Calculated properties

Formula	Symmetry	System	Functional	Defect formation energy of the 0 charge state for EF at the valence band edge [eV]	Defect formation energy of the -1 charge state for EF at the valence band edge [eV]
AgBi4F13	I-4	substitutional Zr impurity at the Bi site, defect formation energy minimized over growth conditions	r2SCAN with HSE06 band edges	2.69	6.93